| compound | space group | case | method | remark | result |
|---|---|---|---|---|---|
| Ra2ScO3Cl | P4/nmm | - | r²SCAN | - | mean Ra Bader volume 27.2 Å^3; mean Sc Bader volume 9.1 Å^3; mean O Bader volume 15.4 Å^3; mean Cl Bader volume 30.2 Å^3 |
| NaSeO2Br | P21/m | - | r²SCAN | - | NN Se–O separation 1.63 Å; NN Na–O separation 2.44 Å; NN Na–Br separation 2.86 Å |
| cesium chloride (CsCl) | - | V_Cl migration, CsCl-type, charge state +1 | r²SCAN | not checked against measurements | Em (shortest jump, 4.14 Å) 0.37 eV |
| tetragonal TiPd5Si | P4/mmm | neutral missing Pd atom (V_Pd) (11-fold site), 28 atoms per supercell | r²SCAN | - | average nearest-neighbor outward relaxation at the defect site -0.042 Å; displacement d_max of the most displaced host atom 0.085 Å |